Simulation summary

[DFT (r2SCAN)] Hf4BN3 (Pm-3m): wavenumber of the lowest-lying optical phonon at the Brillouin zone centre (negative if imaginary) = 148.9 cm⁻¹, mean coefficient of linear thermal expansion at T = 300 K = 6.351 10⁻⁶/K, mode-averaged Grüneisen parameter at T = 300 K = 1.816, CP(T = 300 K) = 158.56 J/(mol K), entropy at 298.15 K = 170.72 J/(mol K)
[PET-OMAD-S (machine-learned potential)] tetragonal Ta3Ga2 (P4/mbm, no. 127): wavenumber of the lowest-lying optical phonon at the Brillouin zone centre (negative if imaginary) = 77.15 cm⁻¹, mean coefficient of linear thermal expansion at T = 300 K = 7.186 10⁻⁶/K, mode-averaged Grüneisen parameter at T = 300 K = 1.648, CP(T = 300 K) = 118.65 J/(mol K), entropy at 298.15 K = 168.15 J/(mol K)
[DFT (PBEsol)] MgCdSn2P4 (I-4): wavenumber of the lowest-lying optical phonon at the Brillouin zone centre (negative if imaginary) = 66.11 cm⁻¹, mean coefficient of linear thermal expansion at T = 300 K = 3.924 10⁻⁶/K, mode-averaged Grüneisen parameter at T = 300 K = 0.494, CP(T = 300 K) = 179.84 J/(mol K), entropy at 298.15 K = 246.56 J/(mol K)
[DFT (PBEsol)] cubic Tl2NaRhF6 (Fm-3m, no. 225): wavenumber of the lowest-lying optical phonon at the Brillouin zone centre (negative if imaginary) = 38.14 cm⁻¹, mean coefficient of linear thermal expansion at T = 300 K = 33.52 10⁻⁶/K, mode-averaged Grüneisen parameter at T = 300 K = 2.098, CP(T = 300 K) = 235.2 J/(mol K), entropy at 298.15 K = 354.5 J/(mol K)